Simulation summary

PtRhFeMg(110) surface (F-43m), 8.6 Å thick film
functional: r²SCAN
net spin moment: 1.0 μB per atom

BaSi2S5 (Fd-3m)
functional: r²SCAN+rVV10
formation energy per atom: -1.3 eV per atom